Computed values

r²SCAN with HSE06 band edges gives Zn3TeS2 (space group Cc) a Fermi-level limit for hole doping measured upward from the top of the valence band of -0.31 eV and a depth of the n-type pinning level below E_C of 0.19 eV. r²SCAN with HSE06 band edges gives wurtzite AlAs (space group P63mc) a Fermi-level limit for hole doping measured upward from the top of the valence band of -0.58 eV and a depth of the n-type pinning level below E_C of -0.14 eV. r²SCAN with HSE06 band edges gives CuHoS2 (space group Pnma, orthorhombic) a Fermi-level limit for hole doping measured upward from the top of the valence band of 0.39 eV and a depth of the n-type pinning level below E_C of 1.25 eV. r²SCAN with HSE06 band edges gives MgLi2Br4 (space group Cmmm, orthorhombic) a Fermi-level limit for hole doping measured upward from the top of the valence band of 0.99 eV and a depth of the n-type pinning level below E_C of 1.48 eV. r²SCAN with HSE06 band edges gives CdBiS2Br (space group C2/m, monoclinic) a Fermi-level limit for hole doping measured upward from the top of the valence band of 1.09 eV and a depth of the n-type pinning level below E_C of 0.59 eV. r²SCAN with HSE06 band edges gives SnAg2GeS4 (space group Pmn21, orthorhombic) a Fermi-level limit for hole doping measured upward from the top of the valence band of 0.03 eV and a depth of the n-type pinning level below E_C of 1.00 eV. r²SCAN with HSE06 band edges gives InCuSiS4 (space group I-4, tetragonal) a Fermi-level limit for hole doping measured upward from the top of the valence band of 0.39 eV and a depth of the n-type pinning level below E_C of 0.71 eV. r²SCAN+rVV10 with HSE06 band edges predicts that tetradymite (Bi2Te2S) (space group R-3m) has a Fermi-level limit for hole doping measured upward from the top of the valence band of -0.01 eV and a depth of the n-type pinning level below E_C of -0.25 eV. r²SCAN+rVV10 with HSE06 band edges gives CsDyS4 (space group P4/nbm) a Fermi-level limit for hole doping measured upward from the top of the valence band of -1.32 eV and a depth of the n-type pinning level below E_C of 1.35 eV. r²SCAN with HSE06 band edges gives SrBa5O6 (space group C2/m, monoclinic) a Fermi-level limit for hole doping measured upward from the top of the valence band of 0.38 eV and a depth of the n-type pinning level below E_C of -0.53 eV. r²SCAN+rVV10 with HSE06 band edges predicts that rhombohedral antimony tritelluride (space group R-3m, rhombohedral) has a Fermi-level limit for hole doping measured upward from the top of the valence band of -0.53 eV and a depth of the n-type pinning level below E_C of 0.21 eV. r²SCAN with HSE06 band edges predicts that Cu2HgSnS4 (space group I-42m) has a Fermi-level limit for hole doping measured upward from the top of the valence band of 0.18 eV and a depth of the n-type pinning level below E_C of -0.02 eV. r²SCAN+rVV10 with HSE06 band edges gives PbNa2I4 (space group Cmmm, orthorhombic) a Fermi-level limit for hole doping measured upward from the top of the valence band of 0.43 eV and a depth of the n-type pinning level below E_C of 1.36 eV.